Computed values

Q: What does r2SCAN give for Li₂Fr₂SiO₄ (P1̄, No. 2)?
A: The conventional cell volume (Z = 2) is 304.0 Å³.

Q: What does SG4 give for Hf8Pd (I4/mmm)?
A: The volume of the unit cell is 372.1 Å³, the number of formula units Z is 2 and the volume per atom is 20.67 Å³.

Q: What does r2SCAN give for Ga₂AgS₄ (P4̄2m, No. 111)?
A: The cell volume V is 155.1 Å³ and the number of formula units Z is 1.

Q: What does r2SCAN give for NaLiAg2O2 (Ibam)?
A: The volume of the conventional unit cell (24 atoms) is 326.9 Å³.

Q: What does r2SCAN give for Ba2HfMoO6 (Fm-3m)?
A: The unit-cell volume is 552.3 Å³ and the number of formula units Z is 4.

Q: What does r2SCAN+rVV10 give for Pb₄Ca₂Se₃Br₆ (P3̄m1, No. 164)?
A: The unit cell volume is 473.2 Å³ and the number of formula units Z is 1.

Q: What does r2SCAN give for GaCrTaC (P3̄m1, No. 164)?
A: The cell volume V (Z = 2) is 106.2 Å³ and the volume per atom is 13.28 Å³.

Task: estimate the MS2 result for PtTaSi (F4̄3m, No. 216).
Answer: unit-cell volume 210.3 Å³ and number of atoms in the cell 12

Q: What does LDA give for FeZn6 (Fm-3m)?
A: The unit cell volume (28 atoms) is 374.0 Å³ and the volume per atom is 13.36 Å³.

Q: What does MACE-MPA-0 (machine-learned potential) give for Ba2SnPbO6 (P4/mmm)?
A: The conventional cell volume is 155.9 Å³ and the number of atoms in the cell is 10.

Task: estimate the vdW-DF2 result for Ga₂TeSe₂ (Cm, No. 8).
Answer: volume of the conventional unit cell 625.7 Å³, number of formula units Z 4 and volume per atom 31.29 Å³

Task: estimate the r2SCAN+rVV10 result for Li2VBiO6 (R3).
Answer: unit-cell volume (hexagonal axes) 324.7 Å³ and number of formula units Z 3

Q: What does PET-OMat-S (machine-learned potential) give for InSmTe₂ (R3̄m, No. 166)?
A: The cell volume (hexagonal axes) is 424.5 Å³ and the number of atoms in the cell is 12.

Task: estimate the LDA result for wurtzite InAs.
Answer: unit cell volume 109.0 Å³ and number of formula units Z 2

Q: What does r2SCAN+U+rVV10 give for MoSCl₃ (C2/c, No. 15)?
A: The conventional cell volume is 958.8 Å³ and the number of atoms in the cell is 40.

Q: What does r2SCAN give for RuTi₂ (P3̄m1, No. 164)?
A: The volume of the conventional unit cell (6 atoms) is 91.30 Å³ and the volume per atom is 15.22 Å³.

Q: What does r2SCAN give for Ta3Mn2Rh (P4/mmm)?
A: The cell volume (Z = 1) is 88.26 Å³.

Q: What does r2SCAN give for ReLa₃O₈ (Cmcm, No. 63)?
A: The volume of the unit cell (Z = 4) is 674.9 Å³ and the volume per atom is 14.06 Å³.

Q: What does r2SCAN give for AuAgK₂F₈ (Fmmm, No. 69)?
A: The unit cell volume (Z = 4) is 804.0 Å³.

Q: What does r2SCAN give for AsTeSe₂ (P1, No. 1)?
A: The unit cell volume is 293.7 Å³ and the number of formula units Z is 2.

Task: estimate the PET-MAD-S 1.6 (machine-learned potential) result for Mo₃Ti₄ (Cm, No. 8).
Answer: unit cell volume 230.1 Å³, number of formula units Z 2 and volume per atom 16.44 Å³

Q: What does LDA give for Ti₂CaBaO₆ (Pm, No. 6)?
A: The volume of the conventional unit cell (10 atoms) is 118.1 Å³ and the volume per atom is 11.81 Å³.

Q: What does PET-OMat-S (machine-learned potential) give for Ba2VO4 (Fmmm)?
A: The unit cell volume (28 atoms) is 442.9 Å³.

Task: estimate the PBE0 result for TbPO4 (I41/amd).
Answer: conventional cell volume (Z = 4) 290.6 Å³